With r²SCAN, we obtain for ScFe₃Si₂ (scandium iron silicide) [No. 191] a volume per atom of 13.4 A^3/atom.

Calculations on C₄H₈CuN₄O₈ [No. 15] with r2SCAN+rVV10 yield a volume per atom of 9.2 A^3/atom.

Calculations on CoNiRhIr intermetallic [No. 160] with r²SCAN yield a volume per atom of 12.6 A^3/atom.

Calculations on B₂TeSeS₂ [No. 2] with rVV10 yield a volume per atom of 24.4 A^3/atom.

With r²SCAN, we obtain for Ba₂OI₂ [No. 72] a volume per atom of 36.5 A^3/atom.

Calculations on Ni₄CuIn intermetallic [No. 216] with r²SCAN yield a volume per atom of 12.4 A^3/atom.

With r²SCAN, we obtain for TlMgPS4 [P21/m] a volume per atom of 23.4 A^3/atom.

With MACE-MPA-0 (machine-learned potential), we obtain for LiHfCoGe (lithium hafnium cobalt germanide) [No. 216] a volume per atom of 13.4 A^3/atom.